formula	space group	theory	result
AlIrTiV	No. 216	DFT-r2SCAN	other spins edge below the valence band top 0.63 eV; other spins edge above the conduction band bottom 0.22 eV
Al10Mg7	No. 166	DFT-r2SCAN	width of hyperbolic range 0.00 eV; mean interband ε2 from 800 to 2500 nm 86
Ni5Si2	No. 66	DFT-r2SCAN	interband ε2 (0.5 eV) 113; interband ε2 (0.75 eV) 66; interband ε2 (1 eV) 40; interband ε2 (1.25 eV) 28; interband ε2 (1.5 eV) 23; interband ε2 (2 eV) 20
CuGeSe7Tb3	No. 173	DFT-r2SCAN	electron density of states mass 0.85 m_e; effective density of conduction states at 300 K 2e+19 per cm³; distance to the next conduction band 0.45 eV; hole mass 0.93 m_e; hole density of states mass 1.7 m_e; effective density of valence states at 300 K 5.6e+19 per cm³